Computed values

MgCu$_{2}$Ga$_{3}$ in Immm, No. 71 by r²SCAN → width of hyperbolic range 0.00 eV, mean interband ε2 from 800 to 2500 nm 63
Mg4In15Ga in P4/mmm by r²SCAN → width of hyperbolic range 0.00 eV, mean interband ε2 from 800 to 2500 nm 103
Y$_{8}$NSe$_{4}$S$_{3}$ in R$\bar{3}$m, No. 166 by r²SCAN → width of hyperbolic range 0.00 eV, mean interband ε2 from 800 to 2500 nm 28
Y$_{2}$Ni$_{2}$Cu in Immm, No. 71 by r²SCAN → width of hyperbolic range 0.00 eV, mean interband ε2 from 800 to 2500 nm 38